When orthorhombic Mn2TeS (Pmn21) is calculated with r²SCAN+rVV10, the unit cell volume is 201.0 Å³, the number of atoms in the cell is 8 and the volume per atom is 25.13 Å³.
We ran r2SCAN meta-GGA on tetragonal Ti6MoIr (I4/mmm) and found that its cell volume (16 atoms) is 255.5 Å³ and its volume per atom is 15.97 Å³.